Calculated properties

| crystal | space group | system | theory | result |
|---|---|---|---|---|
| CsNbBr3 | P63/mmc | - | PBE | magnetic moment per atom 0.00 Bohr magnetons per atom |
| Cr3RbO8 | C2/m, no. 12 | - | r²SCAN | crystal density 3.28 g/cm^3; decomposition energy ΔEd (compound minus competing phases) -39 meV atom⁻¹; E_coh 4.89 eV per atom |
| vanadium hemicarbide | P-3m1, no. 164 | lattice fixed to that of Ta2C | r²SCAN | product of resistivity and electron mean free path in the ab plane 22.34 10⁻¹⁶ Ω m²; ρλ along the c-axis 25.97 10⁻¹⁶ Ω m² |
| Al2SnC2 | P-3m1, no. 164 | - | PBE | calculated electronic band gap 0.00 eV |